First-principles data

CaFe2O4-type SrIn<sub>2</sub>O<sub>4</sub> by r²SCAN+rVV10 -> net magnetic moment per formula unit 0.00 μB
Y-Co compound Y<sub>3</sub>Co<sub>4</sub> [Immm] by r²SCAN -> net magnetic moment per formula unit 0.00 μB
PbCaFe2O6 [P4/mmm] by PBE (remark: another spin order may be lower) -> net magnetic moment per formula unit 7.21 μB
HfOS [P2<sub>1</sub>3] by r²SCAN -> net magnetic moment per formula unit 0.00 μB
barium zinc antimonide (Ba<sub>2</sub>Zn<sub>2</sub>Sb<sub>3</sub>) [C2/m] by r²SCAN+rVV10 -> net magnetic moment per formula unit 0.00 μB
lithium telluride (Li<sub>28</sub>Te<sub>17</sub>) [I-43m] by HSE06 -> net magnetic moment per formula unit 0.00 μB
Ba2Bi2O5 [Pbam] by HSEsol -> net magnetic moment per formula unit 0.00 μB
UV2O8 [Pban] by r²SCAN+rVV10 -> net magnetic moment per formula unit 0.00 μB
praseodymium rhenium boride (PrRe<sub>4</sub>B<sub>4</sub>) [P4<sub>2</sub>/n] by r²SCAN (remark: 4f moments left out) -> net magnetic moment per formula unit 0.00 μB
praseodymium hydride (Pr<sub>4</sub>H) [Pm-3m] by r²SCAN (remark: 4f moments left out) -> net magnetic moment per formula unit 0.00 μB
Cs2RuI6 [Fm-3m] by LDA (remark: doubtful: the smearing may have much effect on the result; another spin order may be lower) -> net magnetic moment per formula unit 2.01 μB
15R-ZnS by r²SCAN -> net magnetic moment per formula unit 0.00 μB